First-principles data

Crystal  Space group  System  Theory  Remark  Result
TaMo2B2  P4/mbm  +2.4% biaxial strain in the (001) plane  GGA-PBEsol  -  electronic density of states near the Fermi level (within about 0.2 eV) 0.566 states/eV per atom; strain energy Es 24.19 meV/atom; mean in-plane stress σ∥ (positive = tensile) 13.19 GPa
Pd3S  Cmcm  -  BLYP  -  electronic density of states near the Fermi level (within about 0.2 eV) 0.386 states/eV per atom
Sc2IrCu  Fm-3m  biaxial ε∥ = +0.8%, (110) plane  revTPSS  -  electronic density of states near the Fermi level (within about 0.2 eV) 0.601 states/eV per atom; Fermi-surface average of vF 4.841 10⁵ m/s
LaZnIn2  P4/mmm  -  TPSS  -  electronic density of states near the Fermi level (within about 0.2 eV) 0.436 states/eV per atom; Fermi-surface average of vF 6.575 10⁵ m/s
In3NAsSb  P3m1  +1% uniaxial strain along [1-100]  optB86b-vdW  -  electronic density of states near the Fermi level (within about 0.2 eV) 0.177 states/eV per atom
Mg4PtSi2  R-3m  -  HSE  -  electronic density of states near the Fermi level (within about 0.2 eV) 0.331 states/eV per atom
Ti6CrSb2  Amm2  under an applied pressure of 9 GPa  r2SCAN-L  doubtful: the average over energy may be far from the value at the Fermi level itself, and can even change the other way  electronic density of states near the Fermi level (within about 0.2 eV) 1.044 states/eV per atom
Zr2AuZn  Pmmm  -  GGA-PBEsol  -  electronic density of states near the Fermi level (within about 0.2 eV) 0.985 states/eV per atom; Fermi-surface average of vF 3.959 10⁵ m/s; Drude plasma energy ħω_p averaged over directions 5.536 eV; (ρλ)_avg over directions 7.896 10⁻¹⁶ Ω m²